Simulation summary

WC predicts that La3Sb2Te (P-3m1) has a DOS within ~0.2 eV of EF of 0.396 states/eV per atom. r2SCAN meta-GGA gives Ag3Co4Ru (Pmmm) a DOS within ~0.2 eV of EF of 0.587 states/eV per atom, a spin polarization near the Fermi level of -50.50 % and a largest local magnetic moment (spin contribution) of 2.065 μ_B. AM05+SOC gives Zr2MgC (P63/mmc) a DOS within ~0.2 eV of EF of 0.774 states/eV per atom. TM gives GaRu2Cr (Fm-3m) a DOS within ~0.2 eV of EF of 0.978 states/eV per atom, a Fermi-surface average of vF of 1.834 10⁵ m/s, a spin polarization near the Fermi level of 78.89 % and a largest local magnetic moment (spin contribution) of 1.458 μ_B. r2SCAN meta-GGA predicts that ZnTi4C2P (P-6m2) has a DOS within ~0.2 eV of EF of 0.574 states/eV per atom. rMS-RPBEl predicts that FeB-type titanium monosilicide (shear strain of +1.5% between the [010] and [001] directions) has a DOS within ~0.2 eV of EF of 0.292 states/eV per atom, a strain energy Es of 0.995 meV per atom and a shear stress of 1.420 GPa. HSE06 hybrid DFT gives Mg4Au3In (R-3m) a DOS within ~0.2 eV of EF of 0.238 states/eV per atom. DFT-LDA predicts that Nb4C2SeSTe2 (Cm) (+1.5% biaxial strain in the (100) plane) has a DOS within ~0.2 eV of EF of 0.193 states/eV per atom. DFT-LDA predicts that AuRhPt2Ba2B4 (C222) has a DOS within ~0.2 eV of EF of 0.330 states/eV per atom. optPBE-vdW gives a (010) slab of CrZr2N3 (Immm) (9.0 Å thin film) a DOS within ~0.2 eV of EF of 0.298 states/eV per atom and a largest local magnetic moment (spin contribution) of 3.113 μ_B. r2SCAN meta-GGA gives ZnNi2Ti3 (P4/mmm) (shear strain of +0.75% between the [001] and [110] directions) a DOS within ~0.2 eV of EF of 1.252 states/eV per atom, a strain energy Es of 0.135 meV per atom and a shear stress of 0.406 GPa. r2SCAN meta-GGA gives Fe3NiO6 (Cmmm) (-4.5% uniaxial strain parallel to [001]) (remark: doubtful) a DOS within ~0.2 eV of EF of 0.229 states/eV per atom, a spin polarization near the Fermi level of -37.00 % and a strain energy Es of 18.36 meV per atom. r2SCAN+SOC gives Mo2Ta3Nb4 (P-3m1) (P = 2 GPa) (remark: doubtful) a DOS within ~0.2 eV of EF of 0.993 states/eV per atom. GGA-PBEsol gives L21 GaIr2Mn a DOS within ~0.2 eV of EF of 0.647 states/eV per atom, a Fermi-surface average of vF of 2.629 10⁵ m/s, a spin polarization near the Fermi level of 94.43 %, a shear modulus (VRH average) of 96.10 GPa, an aggregate Young's modulus Y (VRH) of 256.3 GPa and an elastic constant C11 of 325.1 GPa. r2SCAN meta-GGA gives RuGdGe2 (P21/m) a DOS within ~0.2 eV of EF of 0.331 states/eV per atom, a spin polarization near the Fermi level of -6.37 % and a largest local magnetic moment (spin contribution) of 6.822 μ_B. GGA-PBEsol gives Ga2MnBaGe (P4/mmm) a DOS within ~0.2 eV of EF of 0.403 states/eV per atom, a shear modulus (VRH average) of 56.15 GPa, an aggregate Young's modulus Y (VRH) of 137.5 GPa, an elastic constant C11 of 207.6 GPa, an elastic constant C12 of 18.95 GPa and an elastic constant C13 of 18.01 GPa. HISS gives TiVGe (P-62m) a DOS within ~0.2 eV of EF of 0.467 states/eV per atom. MS0 gives Cu3RhMg4 (P4/mmm) a DOS within ~0.2 eV of EF of 0.418 states/eV per atom. HSE06+D3(BJ) gives a 2D slab of SnPdSe3 (P21/m) (1L) (remark: doubtful: the k-mesh, or the interpolation on it, may be too coarse) a DOS within ~0.2 eV of EF of 0.259 states/eV per atom. GGA-PBEsol predicts that MnInF6 (R-3m) has a DOS within ~0.2 eV of EF of 0.162 states/eV per atom, a spin polarization near the Fermi level of -10.25 % and a largest local magnetic moment (spin contribution) of 2.314 μ_B. r2SCAN meta-GGA predicts that ZnSn2N (C2/m) has a DOS within ~0.2 eV of EF of 0.294 states/eV per atom and a Fermi-surface average of vF of 9.387 10⁵ m/s. WC predicts that MnCo2Sn (Fm-3m) has a DOS within ~0.2 eV of EF of 0.348 states/eV per atom, a Fermi-surface average of vF of 5.136 10⁵ m/s, a spin polarization near the Fermi level of 78.59 % and a largest local magnetic moment (spin contribution) of 3.149 μ_B. Experimentally, it has an ordered moment of 3.6 μB (L2_1, for Mn). optB86b-vdW gives GaIn3Mg4 (P4/mmm) a DOS within ~0.2 eV of EF of 0.374 states/eV per atom. r2SCAN+D3(BJ) gives 6R-TaS2 (R3m) (+3.6% shear strain between [11-20] and [0001]) a DOS within ~0.2 eV of EF of 0.564 states/eV per atom, a strain energy Es of 1.230 meV per atom and a shear stress of 0.570 GPa. r2SCAN meta-GGA predicts that L12 MnPt3 (Pm-3m) (+0.8% biaxial strain in the (110) plane) has a DOS within ~0.2 eV of EF of 0.716 states/eV per atom, a Fermi-surface average of vF of 4.724 10⁵ m/s, a spin polarization near the Fermi level of 20.35 %, a largest local magnetic moment (spin contribution) of 4.143 μ_B, a strain energy Es of 2.351 meV per atom and a mean in-plane stress σ∥ (positive = tensile) of 3.072 GPa. Experimentally, unstrained MnPt3 (Pm-3m) has an ordered moment of 3.72 μB (for Mn, Mn site, incompletely ordered alloy, polarized neutron diffraction). AM05 predicts that InLi3 (Fm-3m) (P = 3 GPa) has a DOS within ~0.2 eV of EF of 0.372 states/eV per atom and a Fermi-surface average of vF of 8.868 10⁵ m/s. PBEsol+SOC gives SnWMoS6 (P3m1) a DOS within ~0.2 eV of EF of 0.273 states/eV per atom. optB88-vdW predicts that RhMoTaTi (F-43m) has a DOS within ~0.2 eV of EF of 0.518 states/eV per atom and a Fermi-surface average of vF of 3.444 10⁵ m/s. optB86b-vdW gives IrRhAgGa (F-43m) (on the lattice of IrRhZnGa) a DOS within ~0.2 eV of EF of 0.937 states/eV per atom and a Fermi-surface average of vF of 3.767 10⁵ m/s. MS-PBEl predicts that Cu4BaAs2 (Cmmm) (+1.2% (100) biaxial strain) has a DOS within ~0.2 eV of EF of 0.363 states/eV per atom. GGA-PBEsol predicts that TiYO (P4/nmm) has a DOS within ~0.2 eV of EF of 0.917 states/eV per atom. AM05 gives the (11-20) surface of Fe2Co2Ni (R3m) (7.4 Å film) a DOS within ~0.2 eV of EF of 1.114 states/eV per atom, a spin polarization near the Fermi level of -72.97 % and a largest local magnetic moment (spin contribution) of 3.078 μ_B.